First-principles data

At the PBEsol level, Sr2AgLiAs2 (P-4m2, #115) shows a cell volume V of 139.3 Å³, a number of formula units Z of 1 and a volume per atom of 23.21 Å³.
At the PET-OMAD-S (machine-learned potential) level, GeSi5 (I-4m2, #119) shows a unit cell volume (Z = 2) of 244.9 Å³.
According to r²SCAN, InMgO2 (Cmmm, #65) has a volume of the unit cell of 229.9 Å³, a number of formula units Z of 4 and a volume per atom of 14.37 Å³.
According to PBEsol, ordered Cd0.5Hg0.5S (P3m1, #156) has a unit cell volume (4 atoms) of 100.8 Å³.
According to PET-OMat-S (machine-learned potential), vacancy-ordered double perovskite Cs2TeBr6 (Fm-3m, #225) has a unit cell volume of 1467 Å³ and a number of formula units Z of 4.
According to PET-MAD-S 1.6 (machine-learned potential), rock-salt AgF has a unit cell volume (Z = 4) of 119.4 Å³.
At the PET-OMat-S+D3(BJ) (machine-learned potential) level, PtSn2S5Se (P3m1, #156) shows a volume of the unit cell of 189.7 Å³ and a number of atoms in the cell of 9.
At the PBE level, rock-salt LiCl (Fm-3m, #225) shows a volume of the unit cell (8 atoms) of 137.4 Å³.